Calculated properties

Formula	Space group	Theory	Remark	Result
TeSe2	C2/m	r²SCAN+D3(BJ)	-	unit cell volume 168.8 Å³; number of formula units Z 2
orthorhombic AlB₂Fe₂	Cmmm	GGA-PBEsol	-	unit cell volume (10 atoms) 88.97 Å³
ScZrRuCo	F-43m	MS-B86bl	doubtful: a missing or small moment may come from starting with too little spin, or none	unit cell volume 261.0 Å³; number of formula units Z 4; volume per atom 16.31 Å³
monoclinic C₄NbSc₂Ta	P2/m	r²SCAN	-	unit cell volume 93.84 Å³; number of formula units Z 1
orthorhombic CuK₂Sb	Cmcm	r²SCANh	-	unit cell volume 520.2 Å³; number of atoms in the cell 16
monoclinic Al₈GaInP₁₀	Pm	r²SCAN	-	unit cell volume 418.8 Å³; number of atoms in the cell 20; volume per atom 20.94 Å³
Pb5SnS5Te	P3m1	GGA-PBEsol	-	unit cell volume (12 atoms) 325.2 Å³
monoclinic GeN₄Sn₂	P2₁/m	PET-OMat-S+D3(BJ) (machine-learned potential)	-	unit cell volume (14 atoms) 214.6 Å³
RbMgAuTe2	Cmme	r²SCAN	-	unit cell volume 692.1 Å³; number of atoms in the cell 20
tetragonal Au₂HgSiTe₄	I4̄2m	GGA-PBE	-	unit cell volume 510.2 Å³; number of atoms in the cell 16
TaTe2	P63/mmc	r²SCAN+rVV10	-	unit cell volume 327.8 Å³; number of formula units Z 4
orthorhombic Al₂GaN₄Y	Cmmm	SevenNet-l3i5 (machine-learned potential)	-	unit cell volume 167.4 Å³; number of formula units Z 2
tetragonal Cu₂GaRh	P4/mmm	HSE	-	unit cell volume 51.41 Å³; number of formula units Z 1
tetragonal scandium tantalate	P4̄2₁m	r²SCAN	-	unit cell volume (12 atoms) 142.1 Å³; volume per atom 11.84 Å³
tetragonal CCo₂Mn₆N	P4/mmm	GGA-PBE	-	unit cell volume 112.5 Å³; number of atoms in the cell 10
Li47TcO23N	Pm	PBE0	-	unit cell volume (Z = 1) 570.2 Å³; volume per atom 7.920 Å³